DFT results

Calculations on Ga₂AlTe₃ [C2/m, monoclinic] with HSE06 + SOC yield a largest principal value of the undoped σ/τ tensor at 900 K of 9.3e-05 ×10¹⁸ per Ω m s, a second-highest principal conductivity over scattering time at 900 K without doping of 9.2e-05 ×10¹⁸ per Ω m s and a σ3/τ (undoped, 900 K) of 5.7e-05 ×10¹⁸ per Ω m s.

With r²SCAN, we obtain for the (102) facet of MnCoGe₄ [I4/m, tetragonal] an E_surf of 0.80 J/m².

With r2SCAN with HSE06 band edges, we obtain for O vacancy in Li4GeO4 [Cmcm] (site 8f at 0 0.2 0.51, in the growth that favours it most) (remark: further charges may be stable) a midgap formation energy of 1.05 eV.

With r2SCAN and r2SCAN+rVV10, we obtain for CsSmCdSe₃ [Cmcm, orthorhombic] a highest polar LO phonon frequency of 216 cm^-1.

Calculations on the I4₁/amd HfSiO₄(100)/P6₃/mmc InGaO₃(0001) heterojunction with r2SCAN+rVV10 with HSE06 band edges yield a VBO (HfSiO₄ − InGaO₃) of 0.30 eV and a CBO (HfSiO₄ − InGaO₃) of 4.29 eV.

Calculations on SrNiPdAs₂ [P4/nmm, tetragonal] with r²SCAN yield a hyperbolic window width of 0.00 eV and an absorptive part ε2 of the interband dielectric function averaged from 800 to 2500 nm of 33.

Calculations on YSc₂Ga₄ [I4/mmm, tetragonal] with r²SCAN yield a DOS at the Fermi level of 0.65 per eV per atom.

Calculations on HgBH₃Te [Pnma, orthorhombic] with HSE06 yield a computed electronic band gap of 3.25 eV.

With r2SCAN+rVV10, we obtain for MgCuSb [I-4c2, tetragonal] a magnetic moment of 0.00 Bohr magnetons per atom.

Calculations on an O monovacancy in a-Zn–Sn–O (20 at.% Zn, 20 at.% Sn and 60 at.% O) with HSE06 (remark: this method missed its lab check; a learned potential made the glass; only 2 of 6 sites gave a value) yield a std. dev. over sites, vertical level vs. VBM, -2 → -1 of 0.17 eV.

Calculations on N on Te's site in BaTe2 [I4/mcm] with r2SCAN+rVV10 with HSE06 band edges yield an acceptor ionization energy (0/1−) of 0.24 eV and an acceptor level (0/1−) below Ec of 0.88 eV.

With r2SCAN+U, we obtain for AcUHfO₆ [P-31c, trigonal] an electron density-of-states effective mass of 11 m0, an effective density of states in the conduction band at 300 K of 9.7e+20 cm⁻³, an energy offset of the next same-spin conduction band of 0.00 eV, an absolute energy difference between the majority- and minority-spin conduction band edges of 0.28 eV, a hole density-of-states effective mass of 25 m0 and a valence band effective density of states Nv at 300 K of 3.2e+21 cm⁻³.

Calculations on Al₄Sb₂O₉ [Pbam, orthorhombic] with r²SCAN yield an elastic stiffness C44 of 95.8 GPa, an elastic stiffness C55 of 72.2 GPa and an elastic stiffness C66 of 103 GPa.

With HSE06, we obtain for BaSb [P-62m] a computed min. direct gap of 1.16 eV, a computed band gap in the presence of spin-orbit coupling of 0.52 eV and a computed smallest same-k valence-to-conduction gap with SOC of 1.07 eV.

With PET-MAD-S 1.6 (machine-learned potential), we obtain for BaLa3 [P4/mmm] an incompressibility of 19 GPa.

With r²SCAN, we obtain for MnAu₆Ga₂ [C2/c, monoclinic] a plasma frequency of 5.12 eV, a root-mean-square Fermi velocity of 7.64 ×10⁵ m/s, a ρ·λ of 15.5 ×10⁻¹⁶ Ω m², a lowest Drude plasma frequency of 4.29 eV, an ωp,max of 5.88 eV and a figure of merit ρλ along the optimal transport axis of 12.0 ×10⁻¹⁶ Ω m².